First-principles data

Within EAM (force field), Ti2Cu3Al in Cmmm (remark: doubtful: it relaxed to a cell whose proportions differ from the given one's by over 8%) is found to have a unit cell volume of 176.0 Å³ and a number of atoms in the cell of 12.
Zr5Cu2Al in I4/mmm was studied in PET-MAD-S 1.6 (machine-learned potential), where its volume of the unit cell equals 304.1 Å³ and its number of formula units Z equals 2.
ordered In0.4Al0.6P in R3m was studied in GFN1-xTB (tight binding), where its unit cell volume (hexagonal axes, 30 atoms) equals 702.8 Å³.
Within HISS, Ir5Co3 in P4/mmm (remark: doubtful: the cell isn't fully relaxed) is found to have a conventional cell volume (Z = 1) of 110.2 Å³ and a volume per atom of 13.78 Å³.
K2PtP2 in Cmcm was studied in MACE-MPA-0+D3(BJ) (machine-learned potential) (remark: doubtful: it relaxed to a cell whose proportions differ from the given one's by over 8%), where its cell volume V equals 504.3 Å³, its number of formula units Z equals 4 and its volume per atom equals 25.22 Å³.
Within r²SCAN, BaLaSnS in Cmcm is found to have a volume of the unit cell (Z = 4) of 524.2 Å³.
Zn2STe in I-42d was studied in r²SCAN, where its cell volume V equals 375.5 Å³ and its number of formula units Z equals 4.
Within r²SCAN, DAG (Dy3Al5O12) is found to have a volume of the unit cell (Z = 8) of 1726 Å³.